According to r²SCAN+rVV10, BiAuRb2 (space group Cmcm) has a mean Bader basin volume (Rb) of 31.7 Å³, a mean Bader basin volume (Au) of 38.0 Å³ and a mean Bader basin volume (Bi) of 51.3 Å³.

According to r²SCAN+rVV10, rhombohedral lanthanum aluminate (0001) on hexagonal molybdenum disulfide (0001) has a work of separation of 0.367 J/m², a shortest distance across of 2.94 Å and an interface dipole of -0.110 eV.

At the GGA-PBEsol level, Al2Rh4MnCr (space group P4/mmm) shows a magnetic moment of 0.88 μB per atom.

According to r²SCAN, BiAgO2 (space group C2/m) has a nearest neighbours (Ag–O) of 2.05 Å and a nearest neighbours (Bi–O) of 2.13 Å.

According to optB88-vdW, Lu2BaSe3 (space group P-3m1) has a lowest optical phonon at the zone centre (negative if imaginary) of 66.80 cm⁻¹.

According to full matrix elements in PBEsol, on HSE06's bands, rubidium auride (space group Pm-3m) (carriers: holes) has a hole mobility from full matrix elements of 280 cm²/(V s).

When MnAs (P63/mmc) is measured, the formation enthalpy is -13.7 kcal/mol (298 K). At the r²SCAN level, alpha-manganese monoarsenide (space group P6_3/mmc) shows a formation energy of -0.45 eV per atom.

According to r²SCAN, Zn2Cu4Ca3 (space group C2/m) has a plasma frequency of 4.85 eV, a rms Fermi velocity of 6.11 ×10⁵ m/s, a resistivity times mean free path of 13.8 ×10⁻¹⁶ Ω m², a lowest plasma frequency of 4.01 eV, a highest plasma frequency of 5.63 eV and a resistivity times mean free path along best axis of 10.5 ×10⁻¹⁶ Ω m².